Calculated properties

| crystal | symmetry | system | theory | remark | result |
|---|---|---|---|---|---|
| rhombohedral ordered Mg0.2Cd0.8S | #160 | thulium replacing cadmium (Tm_Cd), site 3a at 0 0 0.8 | hybrid DFT (HSE06) | 4f levels left out | transition level above valence band (+1/0) 2.35 eV; transition level below conduction band (+1/0) 0.04 eV |
| o'-P2O5 | Pnma | C on O's site, site 8d at 0.13 0.0 0.29 | r²SCAN+rVV10 with HSE06 band edges | - | transition level above valence band (+2/+1) 0.62 eV; transition level below conduction band (+2/+1) 6.81 eV; transition level above valence band (+1/0) 2.95 eV; transition level below conduction band (+1/0) 4.49 eV; transition level above valence band (0/-1) 4.46 eV; transition level below conduction band (0/-1) 2.97 eV |
| ferroelectric LiNbO3 | R3c | Ce on Li's site | hybrid DFT (HSE06) | further charges may be stable | transition level above valence band (+4/+3) 0.54 eV; transition level below conduction band (+4/+3) 4.59 eV; transition level above valence band (+3/+2) 2.88 eV; transition level below conduction band (+3/+2) 2.24 eV; transition level above valence band (+2/+1) 4.33 eV; transition level below conduction band (+2/+1) 0.80 eV |
| orthorhombic magnesium hafnium oxide MgHf2O5 | #63 | aluminum replacing magnesium (Al_Mg) | r²SCAN with HSE06 band edges | further charges may be stable | transition level above valence band (+1/0) 5.40 eV; transition level below conduction band (+1/0) 1.05 eV |